CuIrS2 (C2/m, #12) by r2SCAN (remark: doubtful) → electron effective mass m* 0.44 m_e
O8PbU3 (P-1, #2) by r2SCAN+U → electron effective mass m* 8.80 m_e
silicon(IV) oxide (P2_12_12_1, #19) by r2SCAN → electron effective mass m* 0.55 m_e [measured: SiO2 (amorphous): electron mass = 0.5 m_e (film, tunnelling effective mass, thermally grown thin oxide, Fowler-Nordheim tunnelling)]
AsF5K2O (I4mm, #107) by r2SCAN → electron effective mass m* 0.80 m_e
lanthanum chloride molybdate (P2_1/c, #14) by r2SCAN → electron effective mass m* 3.60 m_e
F8In2KW (C2/m, #12) by r2SCAN+U → electron effective mass m* 0.97 m_e
C12H6O2Br4 (C2) by r2SCAN+rVV10 → electron effective mass m* 3.40 m_e
S3SeSr6Te2 (C2, #5) by PBEsol (remark: doubtful) → electron effective mass m* 0.38 m_e
MgHg3Zn2S2Se4 (P1) by r2SCAN → electron effective mass m* 0.08 m_e
As2CsMg4Sb (P4/mmm, #123), biaxially strained by -1% in the (100) plane by PBEsol (remark: doubtful) → electron effective mass m* 0.19 m_e
Pb2HfTiO6 (P4/mmm) by PBEsol (remark: doubtful) → electron effective mass m* 0.73 m_e
Al3Ga5Sb8 (P3m1, #156) by EV93 → electron effective mass m* 0.07 m_e